DFT results

| Formula | Symmetry | System | Theory | Result |
|---|---|---|---|---|
| chalcopyrite AlAgSe2 | #122 | - | strained cells' stresses (r²SCAN) | longitudinal modulus M passed to AMSET 83 GPa |
| γ-CuTi-type AgTi | - | - | vdW-DF-cx | density of states within about 0.4 eV of the Fermi energy 0.581 states/eV per atom |
| BiCr2SbO8 | Cmmm | - | r²SCAN+U | elastic stiffness C44 106 GPa; elastic stiffness C55 115 GPa; elastic stiffness C66 42.6 GPa |
| Pd8SeS | P-4 | +1.6% uniaxial strain along [100] | GGA-PBEsol | V/N 15.0 Å³ per atom |
| SnZnCu4La2 | #164 | - | r²SCAN | V/N 20.1 Å³ per atom |
| GaIn2NSb2 | #156 | (11-20) in-plane biaxial strain of -1.5% | HSE06 | computed E_gap 0.00 eV |
| Nb2SrBa3O9 | #164 | electrons | r²SCAN+SOC | maximum power factor divided by relaxation time at 300 K 33 ×10¹⁰ W/(m K² s); maximum power factor divided by relaxation time at 600 K 61 ×10¹⁰ W/(m K² s); maximum power factor divided by relaxation time at 900 K 79 ×10¹⁰ W/(m K² s) |
| CmBr2F | #160 | - | r²SCAN+rVV10 | EFG Vzz (F) -6.07 ×10²¹ V/m²; F quadrupolar asymmetry parameter ηQ 0.00 |
| Sc5As4Se | #71 | - | r²SCAN | ρ (I ∥ a) at 300 K 18 μΩ·cm; electrical resistivity along the b axis at 300 K 16 μΩ·cm; electrical resistivity along the c axis at 300 K 21 μΩ·cm |
| AlMnPb2S5 | #36 | - | r²SCAN | mean atoms-in-molecules (AIM) basin volume for Pb 24.2 Å³; mean atoms-in-molecules (AIM) basin volume for Mn 11.0 Å³; mean atoms-in-molecules (AIM) basin volume for Al 5.1 Å³; mean atoms-in-molecules (AIM) basin volume for S 27.8 Å³ |
| In4Ba3Ge2 | #12 | - | r²SCAN | average interband ε₂ between 800 and 2500 nm 15 |
| ZrW2N3 | R32 | - | r²SCAN | V/N 10.8 Å³ per atom |